Calculated properties

At the r2SCAN+rVV10 level, anti-K2NiF4-type K4OBr2 shows a n(K 3p) per atom summed over filled states of 6.0, a potassium 3p band centre (filled states only, valence band top at zero) of -14.21 eV, a n(O 2p) per atom summed over filled states of 5.4, an oxygen 2p band centre (filled states only, valence band top at zero) of -0.54 eV, a n(Br 4p) per atom summed over filled states of 5.7 and a bromine 4p band centre (filled states only, valence band top at zero) of -4.00 eV.
According to HSE06, B2 La1 O1 Rh2 in I4/mmm, tetragonal (+4.5% shear, axes [110] and [001]) has a lowest ω_opt(Γ) (< 0 if imaginary) of 114.1 1/cm.
According to r2SCAN, Bi2 Ga1 In2 P1 in I-4m2, tetragonal has an elastic stiffness constant C33 of 68.64 GPa, an elastic stiffness constant C44 of 29.75 GPa, a Poisson's ratio ν_H in the Hill approximation of 0.286, a longitudinal acoustic velocity (polycrystalline average) of 3.453 km/s, a v_t (polycrystal) of 1.892 km/s and a θ_D from elastic constants of 198.3 K.
According to r2SCAN, Gd3 Ni6 Si2 in Im-3m, cubic has a formation energy from the elements of -0.6 eV/atom.
According to PBEsol, Ca1 Se2 Y1 in Imma, orthorhombic has a density of states N(E) averaged over approximately E_F ± 0.4 eV of 0.316 states/eV per atom and a configurational energy (P4/mmm ordering taken as zero) of -1.583 meV/atom.
At the r2SCAN level, NbNi7Pt4 in P-1 shows an avg. Bader charge (Nb) of 1.47 e, an avg. Bader charge (Ni) of 0.14 e and an avg. Bader charge (Pt) of -0.62 e.
According to r2SCAN, P5 Sc1 Zr4 in I4/mmm, tetragonal has an average Bader volume per Sc atom of 10.5 Å³, an average Bader volume per Zr atom of 13.5 Å³ and an average Bader volume per P atom of 24.1 Å³.
At the r2SCAN level, alpha-MgSO4 shows a relative change in cell parameter a (%) for a relative volume change of 1% of 0.11, a percentage b-axis strain at 1% volumetric strain of 0.35 and a percent change in lattice parameter c per 1% change in volume of 0.54.
According to r2SCAN shifted to the HSE06 gap, Cl2 Cs3 F6 Re1 in C2/m, monoclinic has a calculated absorption onset relative to the band gap of 0.02 eV and a η_max of an ideal 0.5 μm thick solar cell (direct transitions only) of 4.8 %.
At the r2SCAN+rVV10 level, Ba2 In1 O1 Sb1 in P21/m, monoclinic (absolute temperature 300 K) shows a lattice thermal conductivity κ_L of an individual 100 nm crystallite along the a axis of 1.3 W/(m·K), a lattice thermal conductivity along the b axis within a single 100 nm grain of 2.2 W/(m·K) and an intragrain lattice thermal conductivity along c for a grain size of 100 nm of 1.1 W/(m·K).
According to r2SCAN+rVV10 with HSE06 band edges, an In-for-Cd substitution (In_Cd) in wurtzite CdTe in P63mc, hexagonal (at the allowed chemical potentials that minimize its formation energy) (remark: further charges may be stable) has a defect formation energy of the +1 charge state for E_F at the valence band edge of -0.76 eV and a defect formation energy of the -1 charge state for E_F at the valence band edge of 2.42 eV.
At the r2SCAN level, Ge4 Ni5 Sr2 in C2/m, monoclinic shows an unscreened intraband plasma energy of 3.19 eV, a smallest principal value of unscreened ħω_p of 1.98 eV, an energy of the lowest plasmon mode of 14.48 eV, a plasmonic figure of merit −ε′/ε″ at 633 nm of 0.23, an opaque-surface solar absorptance α_sol of 45 % and a luminous transmittance T_lum for a 10 nm thin film of 37 %.
According to PET-OMAD-S (machine-learned potential), TaNbNi2 in P4/mmm has a bulk modulus B_0 of 199 GPa.
According to r2SCAN, Ag1 Co1 Y1 in Cmcm, orthorhombic has a largest sphere-integrated spin magnetic moment of 1.53 μB.
According to HSE06, Cu1 O4 Y2 in P21/c, monoclinic has an atomic volume of 12 Å^3/atom.
At the r2SCAN+D3(BJ) level, YScO3 in Pnma shows a formation energy from the elements of -3.9 eV/atom.
According to r2SCAN, Ti6C5H in C2/m has a density of 4.74 g/cm^3, a crystal binding energy relative to isolated atoms of 6.69 eV/atom and a density of states at the Fermi level of 0.317 per eV per atom.
According to HSE06 with spin–orbit coupling, electrons in the conduction band of Ir1 O4 Ta1 in I41md, tetragonal has a S at carrier concentration 1e+18 cm⁻³ and T = 900 K of -773 uV/K, a S at carrier concentration 1e+19 cm⁻³ and T = 900 K of -575 uV/K, a S at carrier concentration 1e+20 cm⁻³ and T = 900 K of -378 uV/K and a S at carrier concentration 1e+21 cm⁻³ and T = 900 K of -194 uV/K.
According to r2SCAN+U, P2-NaCoO2 in P63/mmc has a bulk-to-shear modulus ratio of 1.63, a longitudinal sound velocity of 7.55 km/s, a shear wave velocity of 4.39 km/s, a Debye sound velocity v_D of 4.87 km/s, a Debye temperature (Θ_D) of 688 K and a minimum lattice contribution to the thermal conductivity of 2.0 W/(m·K).
At the PBEsol level, CaMg2In2N4 in Cm shows a calculated band gap E_g of 0.7 eV.
At the r2SCAN with HSE06 band edges level, a Zn-on-Si antisite (Zn_Si) in stannite-type Cu2ZnSiS4 (remark: further charges may be stable) shows a (-2/-1) charge transition level above the VBM of 1.30 eV and a (-2/-1) charge transition level below the CBM of 1.24 eV.
At the r2SCAN level, Ta5Si3N in P63/mcm shows a density of 12.96 g/cm^3, an energy relative to competing phases of 57 meV/atom, a crystal binding energy relative to isolated atoms of 7.22 eV/atom and a density of states at the Fermi level of 0.33 per eV per atom.
At the r2SCAN level, the Zn-Cu pair (Zn_Al–Cu_i) in α-Al2O3 (remark: the host may rearrange around Zn_Al–Cu_i(-2); Zn_Al–Cu_i can rearrange into a lower defect) shows a (-2/0) charge transition level above the VBM of 6.72 eV.
According to LDA (VWN), Li1 S1 Te1 Y1 in P3m1, trigonal has a hole conductivity effective mass (directional harmonic mean) of 0.364 m₀.
At the LDA level, Al1 Cu1 Ir1 Ni1 in Pmmm, orthorhombic shows an atomic volume of 12 Å^3/atom.
According to PBEsol, Al2 P1 Sb1 in P3m1, trigonal (+1.5% [11-20] uniaxial strain) has a lowest ω_opt(Γ) (< 0 if imaginary) of 59.68 1/cm, a lattice thermal conductivity at 300 K, averaged over x, y and z of 25.92 W/(m·K), a basal-plane (⊥ c) lattice thermal conductivity at T = 300 K of 29.55 W/(m·K), a κ_L along the c axis at 300 K of 18.65 W/(m·K) and a directionally averaged lattice thermal conductivity at 300 K without isotope scattering of 26.33 W/(m·K).
At the r2SCAN level, Ti2Nb2MoNi in P4mm (+3% biaxial strain in the (110) plane) shows a density of states N(E) averaged over approximately E_F ± 0.2 eV of 0.974 states/eV per atom, a strain energy per atom of 11.86 meV/atom and a mean in-plane normal stress in the tension-positive convention of 4.046 GPa.
According to rMS-RPBEl, Br4 In1 K1 Rb2 in P2/m, monoclinic (remark: doubtful) has a hole conductivity effective mass (directional harmonic mean) of 2.930 m₀.
At the HSE06 level, Co2 Ge1 Sc2 in C2/c, monoclinic shows a calculated band gap E_g of 0.0 eV.
According to r2SCAN with HSE06 band edges, F on S's site in CaCuSF in P4/nmm (remark: further charges may be stable) has a no-phonon line energy for electron trapping by the defect in charge state +1 of 1.47 eV, a relaxation energy E_rel (electron capture, initial charge +1) of 1.02 eV, an average phonon energy for electron capture in charge state +1 of 17 meV, a lower bound on the Huang–Rhys factor S for electron capture in charge state +1 of 58.1 and a classical ΔE_b for nonradiative electron capture at charge +1 of 0.05 eV.
According to HSE06, the Ge self-interstitial (Ge_i) in Ge1 O4 Sr2 in Fddd, orthorhombic (remark: further charges may be stable) has a (+2/+4) charge transition level above the VBM of 1.52 eV, a (+2/+4) charge transition level below the CBM of 3.71 eV, a (0/+2) charge transition level above the VBM of 3.25 eV and a (0/+2) charge transition level below the CBM of 1.98 eV.
According to r2SCAN+rVV10 with HSE06 band edges, LiH(100)/Co3O4(100) has a hole barrier from LiH into Co3O4 of 1.59 eV and an electron barrier from Co3O4 into LiH of 2.35 eV.